SrZnIn2 in Cmcm | r2SCAN | plasma frequency ω_p 4.32 eV | v_F,rms 7.53 ×10⁵ m/s | bulk resistivity × electron mean free path 21.0 ×10⁻¹⁶ Ω m² | minimum unscreened plasma frequency 4.13 eV | maximum plasma frequency 4.45 eV | ρ × λ (best axis) 20.1 ×10⁻¹⁶ Ω m²
gadolinium molybdenum oxide Gd3MoO7 in P212121, No. 19 | r2SCAN+U | 1D u_rms(Gd) at 0 K 0.032 Å | 1D u_rms(Mo) at 0 K 0.031 Å | 1D u_rms(O) at 0 K 0.058 Å
Al0.375Ga0.625P0.8125Sb0.1875/In0.1875Al0.1875Ga0.625As on GaAs(001) | HSE06+SOC | E_c(In0.1875Al0.1875Ga0.625As) - E_c(Al0.375Ga0.625P0.8125Sb0.1875) -0.081 eV | E_v(Al0.375Ga0.625P0.8125Sb0.1875) - E_v(In0.1875Al0.1875Ga0.625As) -0.191 eV | calculated energy gap of Al0.375Ga0.625P0.8125Sb0.1875 1.608 eV | calculated energy gap of In0.1875Al0.1875Ga0.625As 1.336 eV
TlPb2PuBr8 in P2/m | r2SCAN+rVV10 | splitting between the top valence band and the next same-spin band 0.11 eV | E_VBM − E_VBM(opposite spin) 0.78 eV
AgBSeS in Cc, No. 9 | r2SCAN | enthalpy of formation -0.22 eV/atom
C12H10N2S6 in P-1, No. 2 | r2SCAN+rVV10 | enthalpy of formation 0.14 eV/atom
intermetallic YHf2Zn6 in P6/mmm, No. 191 | r2SCAN | plasma frequency ω_p 4.30 eV | v_F,rms 5.35 ×10⁵ m/s | bulk resistivity × electron mean free path 14.7 ×10⁻¹⁶ Ω m² | minimum unscreened plasma frequency 3.81 eV | maximum plasma frequency 5.14 eV | ρ × λ (best axis) 10.3 ×10⁻¹⁶ Ω m²
Sr2Cu(OH)6 in P21/c | r2SCAN and HSE06 | high-frequency dielectric constant ε_∞ 2.93 | ionic contribution to the dielectric constant 8.25 | index of refraction 1.71 | Δn 0.034 | reflectivity below the band gap 0.069 | α_el 13.3 Å³ per formula unit